ordered InSn₀.₅Si₀.₅P₂ (space group Fmm2, orthorhombic) by r2SCAN meta-GGA => convex hull distance ΔE_hull 93 meV per atom, atomisation energy per atom 3.44 eV atom⁻¹, electronic DOS g(E_F) 0.06 per eV per atom, bare Sommerfeld coefficient 0.60 mJ/(mol K²), mass density 4.40 g/cm³, SOC-corrected formation energy -0.154 eV atom⁻¹
ZrPd₉Bi₂ (space group P4/mmm, tetragonal) by r2SCAN meta-GGA => convex hull distance ΔE_hull 22 meV per atom, atomisation energy per atom 4.35 eV atom⁻¹, electronic DOS g(E_F) 0.63 per eV per atom, bare Sommerfeld coefficient 17.9 mJ/(mol K²), mass density 12.06 g/cm³, SOC-corrected formation energy -0.391 eV atom⁻¹
Rh₂IrZn₈ (space group Immm, orthorhombic) by r2SCAN meta-GGA => convex hull distance ΔE_hull 53 meV per atom, atomisation energy per atom 3.02 eV atom⁻¹, electronic DOS g(E_F) 0.24 per eV per atom, bare Sommerfeld coefficient 6.2 mJ/(mol K²), mass density 9.93 g/cm³, SOC-corrected formation energy -0.309 eV atom⁻¹
SrRuO₃ (monostrontium ruthenate) (space group Cmmm, orthorhombic) by r2SCAN meta-GGA => convex hull distance ΔE_hull 96 meV per atom, atomisation energy per atom 5.28 eV atom⁻¹, electronic DOS g(E_F) 0.27 per eV per atom, bare Sommerfeld coefficient 3.20 mJ/(mol K²), mass density 6.53 g/cm³ [observed: SrRuO3 (Pnma): Sommerfeld coefficient 33 mJ/(mol K²); SrRuO3 (orthorhombic, Pnma): density 6.484 g/cm³]